Compound; Space group; System; Functional; Remark; Result
C9H12OS5; P-1; -; r²SCAN+rVV10; -; formation energy from the elements -0.1 eV atom⁻¹
CuPt3Ni2; P4/mmm; -; r2SCAN meta-GGA; -; net magnetization 0.5 μB per atom
PtSeS; P21/m; -; r²SCAN+rVV10 and r²SCAN; -; "hole–LO-phonon Fröhlich coupling α_h 0.089; polaron binding energy for holes 3.1 meV; hole polaron effective mass 0.90 m_e; ⟨ħω_LO⟩ 35 meV"
YIr3B2; P6/mmm; -; DFT (PBEsol); -; "elastic stiffness coefficient c33 372.8 GPa; elastic stiffness coefficient c44 136.6 GPa; ν_VRH 0.274; polycrystalline P-wave velocity 5.626 km s⁻¹; aggregate shear-wave velocity V_S 3.141 km s⁻¹; Debye characteristic temperature from elastic data 440.6 K"
V2CrS6; P2/c; 300 K; r²SCAN+rVV10; -; "median velocity of phonons carrying heat along the worst-conducting direction 2.0 km s⁻¹; median lifetime of the phonons responsible for heat conduction along the hardest heat-flow direction 39 ps"
CaN4H16B2; C2/m; -; r2SCAN meta-GGA; -; r²SCAN energy gap without spin-orbit interaction 6.25 eV
BaIrGa2; R-3m; -; rev-vdW-DF2; doubtful: it includes the strain energy of another functional's geometry; formation energy from the elements -0.5 eV atom⁻¹
Sn3Zr5Sb; P63/mcm; -; r2SCAN meta-GGA; -; "number of electrons in occupied 5s states per Sb atom 1.5; Sb 5s-band center vs. E_F (occupied states) -10.51 eV; number of electrons in occupied 5p states per Sb atom 3.4; Sb 5p-band center vs. E_F (occupied states) -3.93 eV"
(110)-oriented Cd3MgTe4 surface; P-43m; outermost layer Cd2Te2, subsurface MgCdTe2, from the bulk band edges; HSE06 hybrid DFT; -; conduction band minimum below the vacuum level 4.0 eV
Fe2MnSb; Fm-3m; -; r2SCAN meta-GGA; -; "CIELAB lightness 77; colour parameter a* -2; colour coordinate b* 2; CIELAB chroma C* 3"
Al13Mg16; R3m; -; r2SCAN meta-GGA; -; g(E_F) 0.33 per eV per atom
Au2Zn3; P-3m1; -; r2SCAN meta-GGA; -; "free-carrier plasma energy without interband screening 7.73 eV; minimum unscreened ħω_p over polarizations 7.25 eV; energy of the lowest plasmon mode 10.65 eV; plasmonic figure of merit −ε′/ε″ at 633 nm 0.36; absorptance averaged over the solar spectrum in the opaque limit 27 %; visible transmittance T_vis at a film thickness of 10 nm 25 %"